First-principles data

In4AlP5 [R3m] by GFN1-xTB (tight binding) → volume of the conventional unit cell (hexagonal axes, 30 atoms) 762.6 Å³, volume per atom 25.42 Å³
alpha-alane (AlH3) by DFT (r2SCAN) → unit cell volume (hexagonal axes) 199.9 Å³, number of atoms in the cell 24